Calculated properties

formula  symmetry  functional  unit-cell volume [Å³]  number of formula units Z  volume per atom [Å³]
SbF3  Ama2  r2SCAN meta-GGA  262.6  4  16.41